First-principles data

formula & symmetry & case & method & remark & result & lab value \\
\hline
β-SnF$_{2}$ & - & holes & r²SCAN + spin-orbit coupling & - & Seebeck coefficient at 300 K and a carrier concentration of 1e+18 cm⁻³ 546 uV/K; Seebeck coefficient at 300 K and a carrier concentration of 1e+19 cm⁻³ 349 uV/K; Seebeck coefficient at 300 K and a carrier concentration of 1e+20 cm⁻³ 165 uV/K; Seebeck coefficient at 300 K and a carrier concentration of 1e+21 cm⁻³ 51 uV/K & - \\
EuNi6S8 & R-3 & - & r²SCAN & - & magnitude of C$_{Q}$(Ni) 30.8 MHz; highest Ni NQR frequency 15.5 MHz & - \\
cubic Ca$_{2}$Si & - & - & r²SCAN & - & V/N 31 Å3/atom & - \\
trigonal InLaPbCl$_{6}$ & P-31c & - & r²SCAN + spin-orbit coupling & - & energy separation of the spin-split valence bands 0.00 meV; valence-band spin-splitting constant 0.00 eV Å; conduction band spin-splitting energy 0.00 meV; k-linear conduction-band spin-splitting coefficient 0.00 eV Å & - \\
monoclinic VTl$_{3}$Br$_{6}$ & P2$_{1}$/c & - & r²SCAN+U+rVV10 & - & number of electrons in occupied 6s states per Tl atom 1.9; occupied Tl 6s band center relative to the valence band maximum -3.66 eV; number of electrons in occupied 6p states per Tl atom 0.8; number of electrons in occupied 3d states per V atom 3.4; occupied V 3d band center relative to the valence band maximum -1.89 eV; number of electrons in occupied 4p states per Br atom 5.4 & - \\
orthorhombic MgCaSrSbP & Cmc2$_{1}$ & - & r²SCAN+rVV10 and r²SCAN & - & electron polaron coupling constant α 0.835; electron polaron binding energy E$_{p}$ 24 meV; conduction-band polaron mass 0.41 m0; α$_{h}$ 1.09; hole polaron binding energy 31 meV; h⁺ polaron eff. mass 0.70 m0 & - \\
tetragonal CuNiPd & I4mm & - & PBEsol+DMFT & - & largest local d moment surviving at long times in the paramagnet 0.536 μB; maximum equal-time d-shell moment 1.028 μB; mass enhancement factor 2.628 & - \\
CsBF4 & Pnma & electrons & r²SCAN + spin-orbit coupling & - & Seebeck coefficient at 300 K and a carrier concentration of 1e+18 cm⁻³ -416 uV/K; Seebeck coefficient at 300 K and a carrier concentration of 1e+19 cm⁻³ -224 uV/K; Seebeck coefficient at 300 K and a carrier concentration of 1e+20 cm⁻³ -74 uV/K & - \\
Sr3CaMnTi3O12 & Pma2 & - & r²SCAN+U & - & V$_{zz}$(Ca) -1.63 ×10²¹ V/m²; EFG asymmetry parameter η at the Ca site 0.18; magnitude of C$_{Q}$(Ca) 1.61 MHz; highest Ca NQR frequency 0.344 MHz; V$_{zz}$(Mn) 3.31 ×10²¹ V/m²; EFG asymmetry parameter η at the Mn site 0.31 & - \\
cubic AlPdRhZr & F-43m & - & mBEEF & - & V/N 16 Å3/atom & - \\
monoclinic Sn$_{4}$La$_{3}$Ca$_{2}$ & P2$_{1}$/c & - & r²SCAN & - & density of electronic states at ε$_{F}$ 0.52 per eV per atom & - \\
monoclinic SnYCsTe$_{3}$ & P2$_{1}$/m & - & r²SCAN+rVV10 shifted to the HSE06 gap & - & computed offset of the absorption onset above the band gap 0.11 eV; absorption threshold for vertical transitions at α = 10 μm⁻¹ 1.83 eV; η$_{max}$ of an ideal 0.5 μm thick solar cell (direct transitions only) 29.5 % & - \\
rhombohedral Ga$_{2}$La$_{3}$Li$_{2}$Ge$_{3}$O$_{5}$ & R-3m & - & r²SCAN & - & net magnetic moment μ 0.0 Bohr magnetons per atom & - \\
orthorhombic AlGa$_{2}$N$_{3}$ & Imm2 & interstitial N & r²SCAN with HSE06 band edges & - & zero-phonon transition energy for hole capture by the q = 0 defect 2.37 eV; reorganization energy for hole capture by the q = 0 defect 1.55 eV & - \\
monoclinic HgTl$_{2}$Rb$_{2}$Br$_{6}$ & C2/m & - & r²SCAN+rVV10 & - & minimum mercury–bromine bond distance d$_{min}$ 2.85 Å; minimum thallium–bromine bond distance d$_{min}$ 3.22 Å; minimum rubidium–bromine bond distance d$_{min}$ 3.36 Å & - \\
monoclinic CrAlGa$_{2}$S$_{6}$ & C2/c & - & r²SCAN & - & mean combined spin moment of each Cr atom and the polarization it induces 3 μB & - \\
MgFeF6 & R-3 & +1.6% biaxial strain in the (0001) plane & r²SCAN & doubtful: two programs disagree under PBEsol & V/N 12 Å3/atom & - \\
triclinic C$_{6}$H$_{3}$F$_{5}$O$_{3}$Se & P-1 & at 0.5 GPa & PBEsol+D3 & - & computed bandgap energy 3.1 eV & - \\
tetragonal BeH$_{2}$ & P4$_{2}$/mnm & - & r²SCAN & - & formation enthalpy 0.1 eV per atom & BeH2 (phase not stated): formation enthalpy -19 kJ/mol (298 K) \\
Ba6As3S & P21/c & - & r²SCAN+rVV10 & - & average Bader charge of Ba 1.21 e; average Bader charge of As -1.92 e; average Bader charge of S -1.52 e & - \\
Fe$_{74}$Hf$_{11}$B$_{15}$ glass & - & - & r²SCAN & a learned potential made the glass & mass per unit volume 8.73 g/cm³ & - \\
tetragonal Ni$_{9}$MnSi$_{2}$ & P4/mmm & - & r²SCAN & - & number of electrons in occupied 3d states per Mn atom 5.7; DOS-weighted average of E − E$_{F}$ over occupied Mn 3d states -2.67 eV; number of electrons in occupied 3d states per Ni atom 8.8; DOS-weighted average of E − E$_{F}$ over occupied Ni 3d states -2.25 eV; number of electrons in occupied 3p states per Si atom 3.1; DOS-weighted average of E − E$_{F}$ over occupied Si 3p states -5.11 eV & - \\
hexagonal Pt$_{8}$CaSrB$_{2}$ & P6/mmm & - & r²SCAN & - & density of electronic states at ε$_{F}$ 0.44 per eV per atom & - \\
monoclinic Pt$_{6}$PdCo$_{2}$ & C2/m & - & r²SCAN + spin-orbit coupling & - & MAE density 1.37 MJ/m³; magnetocrystalline anisotropy (MCA) 0.56 meV per magnetic atom; magnetic anisotropy field H$_{K}$ 6.0 T; κ (magnetic hardness) 2.28; theoretical (BH)_max 66 kJ/m³; spin magnetization 0.58 T & - \\
monoclinic V$_{2}$Sr$_{2}$O$_{7}$ & C2/m & substitutional Mo impurity at the vanadium site & r²SCAN with HSE06 band edges & - & (1+/0) CTL below the CBM 1.13 eV & - \\
cubic Ag$_{4}$SeO$_{4}$Te & P2$_{1}$3 & - & r²SCAN & - & V/N 18 Å3/atom & - \\
triclinic CoTi$_{3}$Sn$_{2}$P$_{6}$O$_{24}$ & P1 & - & r²SCAN+U & - & average Bader charge of Co 1.51 e; average Bader charge of Ti 2.50 e; average Bader charge of Sn 1.54 e; average Bader charge of P 3.90 e; average Bader charge of O -1.48 e & - \\
rhombohedral ScY$_{12}$C$_{7}$ & R-3 & - & r²SCAN & - & V$_{zz}$(Sc) -0.21 ×10²¹ V/m²; EFG asymmetry parameter η at the Sc site 0.00; magnitude of C$_{Q}$(Sc) 1.10 MHz; highest Sc NQR frequency 0.236 MHz & - \\
junction between Al$_{0.0625}$Ga$_{0.9375}$N and Al$_{0.3125}$Ga$_{0.6875}$N, coherently strained to (0001)-oriented ZnO & - & - & HSE06 + spin-orbit coupling & this method failed a lab check: barrier for holes & valence band offset (Al$_{0.0625}$Ga$_{0.9375}$N relative to Al$_{0.3125}$Ga$_{0.6875}$N) 0.140 eV & - \\
tetragonal AlMg$_{2}$AgTe$_{4}$ & I-42m & T/K = 300 & r²SCAN+rVV10 & - & phonon frequency at which cumulative κ$_{lat}$ reaches 50% of the total 24 1/cm; phonon frequency at which cumulative κ$_{lat}$ reaches 90% of the total 71 1/cm & - \\
orthorhombic NiMgGe & Pnma & - & r²SCAN & - & directionally averaged linear thermal expansion coefficient α$_{L}$ at 1000 K 15.4 ppm/°C & - \\
beta-Zn$_{3}$As$_{2}$O$_{6}$ & - & - & r²SCAN & - & Zn RMS displacement per axis at 298 K 0.110 Å; As RMS displacement per axis at 298 K 0.103 Å; O RMS displacement per axis at 298 K 0.123 Å & - \\